Computed values

1. Ag1 Ca6 Rh1 Sr2 [Fm-3m, cubic]: DFT-r2SCAN volume 39 Å³/atom
2. Bi2 Se6 Tb1 Tl3 [C2/m, monoclinic]: r²SCAN+rVV10 formation energy -0.9 eV/atom
3. Al1 Ga3 N4 [Cm, monoclinic]: DFT-r2SCAN highest polar longitudinal frequency 796 cm-1
4. Mn1 S3 Sr2 [Pnma, orthorhombic], at a temperature of 600 K: DFT-r2SCAN cubic forces at classical thermal displacements percent of harmonic 28, four phonon percent of heat carrying phonons scattering 13, tunnelling percent of conductivity 21
5. ZnTe [P6422], holes: r²SCAN + SOC (remark: The undoped crystal's own electrons and holes change the coefficient by 10 μV/K or more up to 10¹⁸ per cm³ at 900 K, and the second set's often at heavier doping and lower temperature too. Those values hang on the gap, and on giving electrons and holes the same relaxation time. r2SCAN usually makes a gap too narrow. HSE06 gives these bands a gap of 1.28 eV) highest power factor over relaxation time (300 K) 6.2 ×10¹⁰ W/(m K² s), highest power factor over relaxation time (600 K) 16 ×10¹⁰ W/(m K² s), highest power factor over relaxation time (900 K) 26 ×10¹⁰ W/(m K² s)
6. Bi6 O20 P4 Sr1 [P-1, triclinic], lanthanum incorporated on the strontium sublattice: r²SCAN with HSE06 band edges emission width at 300 K (hole capture at charge 0) 0.67 eV
7. Ba4 Rh1 Sn1 [C2/c, monoclinic]: DFT-r2SCAN electrons per atom (filled shells, Ba 5p) 6.0, band centre from the Fermi level (filled shells, Ba 5p) -14.30 eV, electrons per atom (filled shells, Rh 4d) 9.0, band centre from the Fermi level (filled shells, Rh 4d) -1.87 eV, electrons per atom (filled shells, Sn 5s) 1.7, band centre from the Fermi level (filled shells, Sn 5s) -6.60 eV
8. tin disulfide (SnS2) [P-3m1, trigonal]: r²SCAN+rVV10 exfoliation energy 15.9 meV/Å², exfoliation energy 61 meV/atom, layer ionisation energy 7.11 eV
9. ThRhSn [P-62m]: DFT-r2SCAN electron phonon coupling lambda 0.20, three lowest branches share of lambda 32 %, superconducting temperature 0.00 K, superconducting temperature anisotropic 0.00 K, Sommerfeld coefficient with phonon enhancement 1.9 mJ/(K² mol of formula units), states of both spins at Fermi level 0.23 per eV per atom
10. AgCN4H4 [P-1, triclinic]: r²SCAN+rVV10 energy above hull 302 meV/atom, cohesive energy 3.86 eV/atom, density 3.20 g/cm³
11. C18H16O5 [P-1, triclinic]: r²SCAN+rVV10 computed least direct gap 3.06 eV
12. vaterite calcium carbonate [C2/c, monoclinic]: DFT-HSE06 electronic permittivity 2.52, refractive index 1.59, birefringence 0.108, reflectance below the gap 0.051, electronic polarisability 5.02 Å³ per formula unit [experiment: CaCO3 (calcite): refractive index = 1.658 (at 589 nm, one index of a birefringent crystal); CaCO3 (calcite, R-3c): electronic permittivity = 2.182 (along c, extrapolated from visible refractive index, refractive index dispersion), size of the birefringence = 0.172 (optically negative)]
13. CdSb2 [Pna21]: DFT (LDA) volume 34 Å³/atom
14. Fe1 O4 Ru1 [P2_1/c, monoclinic]: DFT-r2SCAN computed band gap 0.3 eV
15. epsilon-Fe2N [P-31m], dilute Pt solute: DFT-r2SCAN (remark: it replaces Fe; with a chemical potential of -0.04 eV for the replaced atom) heat of solution from its element 1.28 eV
16. Ag8 Ba1 Te6 [R-3, rhombohedral]: r²SCAN+rVV10 electrons per atom (filled shells, Te 5p) 4.7, band centre from the Fermi level (filled shells, Te 5p) -2.19 eV
17. Cu5 Ni7 [Pmm2, orthorhombic], (012) face: DFT-r2SCAN surface energy 2.1 J/m2
18. Ag(001)/β-silicon nitride-structured Si3N4(10−10): r²SCAN+rVV10 (remark: this method failed its lab check) work of separation 1.58 J/m², work of adhesion (at most twice the metal's surface energy) 1.58 J/m², contact angle 77 degrees
19. Pt6 Rh5 Ru1 [Immm, orthorhombic]: DFT-r2SCAN electrons per atom (filled shells, Ru 4d) 7.1, band centre from the Fermi level (filled shells, Ru 4d) -3.08 eV, electrons per atom (filled shells, Rh 4d) 8.2, band centre from the Fermi level (filled shells, Rh 4d) -2.84 eV, electrons per atom (filled shells, Pt 5d) 8.8, band centre from the Fermi level (filled shells, Pt 5d) -3.94 eV
20. Pt5 Rh4 Ti4 [I4/m, tetragonal]: DFT-r2SCAN field gradient Vzz (Ti) -0.88 ×10²¹ V/m², field gradient's asymmetry (Ti) 0.73, quadrupole coupling size (Ti) 5.28 MHz, highest NQR line (Ti) 1.07 MHz, field gradient Vzz (Rh) 3.47 ×10²¹ V/m², field gradient's asymmetry (Rh) 0.83
21. Ge3 W5 [I4/mcm, tetragonal], (110) face, outermost layer a half layer of Ge, subsurface W2Ge: DFT-r2SCAN surface energy 1.5 J/m2
22. Ba4YbRu3O12 [Cm], at 300 K: DFT-r2SCAN lattice thermal conductivity (a) 2.1 W/(m K), lattice thermal conductivity (b) 2.0 W/(m K), lattice thermal conductivity (c) 2.0 W/(m K)
23. Na1 O7 P2 Tm1 [C2, monoclinic]: DFT-r2SCAN electron effective mass 0.50 m_e
24. pyrochlore calcium pyroantimonate, n-type conduction: r²SCAN + SOC (remark: The undoped crystal's own electrons and holes change the coefficient by 10 μV/K or more up to 10¹⁸ per cm³ at 600 K and up to 10¹⁹ at 900 K, and the second set's often at heavier doping and lower temperature too. Those values hang on the gap, and on giving electrons and holes the same relaxation time. r2SCAN usually makes a gap too narrow. HSE06 gives these bands a gap of 1.44 eV) highest power factor over relaxation time (300 K) 2.2 ×10¹⁰ W/(m K² s), highest power factor over relaxation time (600 K) 6.1 ×10¹⁰ W/(m K² s), highest power factor over relaxation time (900 K) 11 ×10¹⁰ W/(m K² s)
25. CePtAl2 [Cmcm], (001) surface, ending in Al over CePt: DFT-r2SCAN moment within spheres of topmost atoms (Ce) 1.07 μB
26. Mg8Ir2Pd [Immm]: DFT-r2SCAN states at the Fermi level 0.40 per eV per atom
27. Ag2 Ge1 Hg1 Se3 Te1 [Cm, monoclinic]: r²SCAN+rVV10 bulk modulus 38 GPa
28. Al1 Ga1 O3 [Pna2_1, orthorhombic], valence-band holes: r²SCAN + SOC (remark: The holes are so heavy that they may hop rather than move in bands, which the calculation assumes) Seebeck coefficient at 300 K (doping 1e+18 per cm³) 790 μV/K, Seebeck coefficient at 300 K (doping 1e+19 per cm³) 592 μV/K, Seebeck coefficient at 300 K (doping 1e+20 per cm³) 393 μV/K, Seebeck coefficient at 300 K (doping 1e+21 per cm³) 192 μV/K
29. Ge3 Ni1 Pt4 Sr2 [P-4m2, tetragonal]: DFT-HSE06 density of states within about 0.4 eV of the Fermi level 0.491 states/eV per atom
30. NaTlWCl6 [P-31c]: r²SCAN+U+rVV10 shifted to the HSE06 gap refractive index at 589 nm (across c) 2.01, refractive index at 589 nm (along c) 2.06
31. FeRhNbO6 [P42nm]: r²SCAN+U quadrupole coupling size (Nb) 36.2 MHz, highest NQR line (Nb) 6.04 MHz
32. Ge3 Mo1 Nb4 [I4/mcm, tetragonal]: DFT-r2SCAN mean Bader basin volume (Nb) 15.2 Å³, mean Bader basin volume (Mo) 16.1 Å³, mean Bader basin volume (Ge) 17.8 Å³